Computed values

Na2UTe2O10 in C2/m was studied in r²SCAN shifted to the HSE06 gap, where its direct optical absorption onset E<sub>onset</sub> at 1 μm⁻¹ equals 4.07 eV, its calculated blueshift of the absorption onset from the bandgap equals 0.13 eV, its direct optical absorption onset E<sub>onset</sub> at 10 μm⁻¹ equals 4.83 eV, its direct absorption coefficient at 589 nm equals 0.00 per μm and its photovoltaic efficiency limit of a 0.5 μm film from direct optical transitions equals 0.0 %. monoclinic C<sub>9</sub>H<sub>11</sub>BrN<sub>2</sub>O<sub>4</sub> in P2<sub>1</sub> was studied in r²SCAN+rVV10 shifted to the HSE06 gap, where its direct optical absorption onset E<sub>onset</sub> at 1 μm⁻¹ equals 4.07 eV, its calculated blueshift of the absorption onset from the bandgap equals 0.01 eV, its direct optical absorption onset E<sub>onset</sub> at 10 μm⁻¹ equals 4.10 eV, its direct absorption coefficient at 589 nm equals 0.00 per μm and its photovoltaic efficiency limit of a 0.5 μm film from direct optical transitions equals 0.0 %. Within r²SCAN shifted to the HSE06 gap, monoclinic GeNb<sub>2</sub>O<sub>6</sub> in C2/c is found to have a direct optical absorption onset E<sub>onset</sub> at 1 μm⁻¹ of 2.80 eV, a calculated blueshift of the absorption onset from the bandgap of 0.07 eV, a direct optical absorption onset E<sub>onset</sub> at 10 μm⁻¹ of 3.00 eV, a direct absorption coefficient at 589 nm of 0.00 per μm and a photovoltaic efficiency limit of a 0.5 μm film from direct optical transitions of 6.8 %. Within r²SCAN+rVV10 shifted to the HSE06 gap, Cs2LiAsS4 in Fddd, #70 is found to have a direct optical absorption onset E<sub>onset</sub> at 1 μm⁻¹ of 3.60 eV, a calculated blueshift of the absorption onset from the bandgap of 0.32 eV, a direct optical absorption onset E<sub>onset</sub> at 10 μm⁻¹ of 3.95 eV, a direct absorption coefficient at 589 nm of 0.00 per μm and a photovoltaic efficiency limit of a 0.5 μm film from direct optical transitions of 1.0 %. monoclinic C<sub>7</sub>H<sub>8</sub>N<sub>4</sub>S in P2<sub>1</sub> was studied in r²SCAN+rVV10 shifted to the HSE06 gap, where its direct optical absorption onset E<sub>onset</sub> at 1 μm⁻¹ equals 3.77 eV, its calculated blueshift of the absorption onset from the bandgap equals 0.32 eV, its direct optical absorption onset E<sub>onset</sub> at 10 μm⁻¹ equals 3.87 eV, its direct absorption coefficient at 589 nm equals 0.00 per μm and its photovoltaic efficiency limit of a 0.5 μm film from direct optical transitions equals 0.3 %. Within r²SCAN+U+rVV10 shifted to the HSE06 gap, KCaCoCl5 in C2/c is found to have a direct optical absorption onset E<sub>onset</sub> at 1 μm⁻¹ of 4.86 eV, a calculated blueshift of the absorption onset from the bandgap of 0.03 eV, a direct optical absorption onset E<sub>onset</sub> at 10 μm⁻¹ of 5.68 eV, a direct absorption coefficient at 589 nm of 0.00 per μm and a photovoltaic efficiency limit of a 0.5 μm film from direct optical transitions of 0.0 %. rhombohedral RbLiPb<sub>2</sub>Cl<sub>6</sub> in R3 was studied in r²SCAN shifted to the HSE06 gap with spin–orbit coupling, where its direct optical absorption onset E<sub>onset</sub> at 1 μm⁻¹ equals 3.21 eV, its calculated blueshift of the absorption onset from the bandgap equals 0.05 eV, its direct optical absorption onset E<sub>onset</sub> at 10 μm⁻¹ equals 3.75 eV, its direct absorption coefficient at 589 nm equals 0.00 per μm and its photovoltaic efficiency limit of a 0.5 μm film from direct optical transitions equals 2.6 %. Within r²SCAN shifted to the HSE06 gap with spin–orbit coupling, tetragonal FrPb<sub>2</sub>Cl<sub>5</sub> in I4/mcm is found to have a direct optical absorption onset E<sub>onset</sub> at 1 μm⁻¹ of 4.21 eV, a calculated blueshift of the absorption onset from the bandgap of 0.15 eV, a direct optical absorption onset E<sub>onset</sub> at 10 μm⁻¹ of 4.24 eV, a direct absorption coefficient at 589 nm of 0.00 per μm and a photovoltaic efficiency limit of a 0.5 μm film from direct optical transitions of 0.0 %. rhombohedral Sr<sub>2</sub>YSbO<sub>6</sub> in R-3 was studied in r²SCAN shifted to the HSE06 gap, where its direct optical absorption onset E<sub>onset</sub> at 1 μm⁻¹ equals 6.18 eV, its calculated blueshift of the absorption onset from the bandgap equals 0.45 eV, its direct optical absorption onset E<sub>onset</sub> at 10 μm⁻¹ equals 6.61 eV, its direct absorption coefficient at 589 nm equals 0.00 per μm and its photovoltaic efficiency limit of a 0.5 μm film from direct optical transitions equals 0.0 %. tetragonal Na<sub>2</sub>SrUF<sub>8</sub> in I-4m2 was studied in r²SCAN+U shifted to the HSE06 gap, where its direct optical absorption onset E<sub>onset</sub> at 1 μm⁻¹ equals 6.66 eV, its calculated blueshift of the absorption onset from the bandgap equals 3.23 eV, its direct optical absorption onset E<sub>onset</sub> at 10 μm⁻¹ equals 6.77 eV, its direct absorption coefficient at 589 nm equals 0.00 per μm and its photovoltaic efficiency limit of a 0.5 μm film from direct optical transitions equals 0.1 %. orthorhombic Cs<sub>3</sub>Fe<sub>2</sub>S<sub>4</sub> in Pnma was studied in r²SCAN+rVV10 shifted to the HSE06 gap, where its direct optical absorption onset E<sub>onset</sub> at 1 μm⁻¹ equals 2.76 eV, its calculated blueshift of the absorption onset from the bandgap equals 0.05 eV, its direct optical absorption onset E<sub>onset</sub> at 10 μm⁻¹ equals 2.88 eV, its direct absorption coefficient at 589 nm equals 0.00 per μm and its photovoltaic efficiency limit of a 0.5 μm film from direct optical transitions equals 7.4 %. triclinic CsLiPb<sub>2</sub>Cl<sub>6</sub> in P1 was studied in r²SCAN shifted to the HSE06 gap with spin–orbit coupling, where its direct optical absorption onset E<sub>onset</sub> at 1 μm⁻¹ equals 2.89 eV, its calculated blueshift of the absorption onset from the bandgap equals 0.08 eV, its direct optical absorption onset E<sub>onset</sub> at 10 μm⁻¹ equals 3.49 eV, its direct absorption coefficient at 589 nm equals 0.00 per μm and its photovoltaic efficiency limit of a 0.5 μm film from direct optical transitions equals 5.6 %.